Computed values

r2SCAN+rVV10 run on BiIn₄Te₂ [I4₁/amd] finished: mean energy of the filled bismuth 6p states measured from the Fermi level = -2.88 eV, Te 5s orbital occupancy per atom = 1.7, mean energy of the filled tellurium 5s states measured from the Fermi level = -11.50 eV, Te 5p orbital occupancy per atom = 4.2, mean energy of the filled tellurium 5p states measured from the Fermi level = -3.15 eV
r2SCAN+rVV10 run on Bi₆Y₅Ba [C2/m] finished: mean energy of the filled bismuth 6p states measured from the Fermi level = -1.58 eV
r2SCAN+rVV10 run on Cs3Ga2S4 [C2/c] finished: mean energy of the filled sulfur 3p states measured from the Fermi level = -3.78 eV
r2SCAN+rVV10 run on La₅SrAs₆ [C2/m] finished: mean energy of the filled arsenic 4p states measured from the Fermi level = -1.10 eV